1. ZnTe(110) (F-43m)/SnS(100) (Pnma) stack: r2SCAN+rVV10 with HSE06 band edges VBO (ZnTe − SnS) -0.516 eV, CBO (ZnTe − SnS) 0.290 eV
2. GeAsSe(001) (Pnna)/HfZrO4(001) (P21) [ferroelectric hafnia (100)] stack: r2SCAN+rVV10 with HSE06 band edges VBO (GeAsSe − HfZrO4) 1.86 eV, CBO (GeAsSe − HfZrO4) -1.58 eV
3. CsPbF3(100) (Pm-3m)/BaSnO3(100) (Pm-3m) stack, fit 2: r2SCAN+rVV10 with HSE06 band edges VBO (CsPbF3 − BaSnO3) 0.909 eV, CBO (CsPbF3 − BaSnO3) 1.09 eV
4. F-43m InSb(110) on R-3m RbNdO2(10-14): r2SCAN+rVV10 with HSE06 band edges (remark: 4f levels left out) VBO (InSb − RbNdO2) 2.16 eV, CBO (InSb − RbNdO2) -2.54 eV